Simulation summary

compound, space group, method, remark, result
rock-salt TiN, Fm-3m, r2SCAN, -, unit cell volume (Z = 4) 75.84 Å³
Ge3Al5, Cmmm, HISS+SOC, doubtful: it relaxed to a cell whose proportions differ from the given one's by over 8%, unit cell volume 270.8 Å³; number of atoms in the cell 16
NiSi, Pmmn, PBEsol, -, unit cell volume (Z = 2) 45.48 Å³
Rh3La4, #220, PBE, -, unit cell volume (Z = 4) 736.7 Å³
CsCl-type RbBr, #221, MACE-MPA-0 (machine-learned potential), -, unit cell volume (2 atoms) 73.46 Å³
delafossite PdCoO2, -, AM05, -, unit cell volume (hexagonal axes) 121.0 Å³; number of atoms in the cell 12; volume per atom 10.08 Å³
Pb4S2SeTe, #119, r2SCAN, -, unit cell volume (16 atoms) 473.1 Å³
In2AgCuSe2Te2, #1, r2SCAN, -, unit cell volume 232.6 Å³; number of formula units Z 1; volume per atom 29.07 Å³
TiZrO4, #119, PBEsol, -, unit cell volume (12 atoms) 153.4 Å³
Y2TeSe, #166, r²SCAN+rVV10, -, unit cell volume (hexagonal axes) 315.6 Å³; number of formula units Z 3
GaYF6, #225, r2SCAN, -, unit cell volume (32 atoms) 533.8 Å³
CuZrY2, #123, r2SCAN, -, unit cell volume (4 atoms) 96.40 Å³
TiCsBr3, #194, PBEsol, -, unit cell volume 299.5 Å³; number of atoms in the cell 10
Ta8CoSi3, P422, PBEsol, -, unit cell volume (12 atoms) 188.2 Å³
InIrLi2, #216, optB86b-vdW, -, unit cell volume (Z = 4) 248.1 Å³
CoB, #62, TM, -, unit cell volume (Z = 4) 60.33 Å³